formula	symmetry	method	estimated EC − E_5d(Ce³⁺) [eV]
Ca3Ga2Si3O12 garnet	-	r2SCAN+U, at the ground state's structure	1.09
GdBS3	Pna21	PBEsol, at the ground state's structure	0.29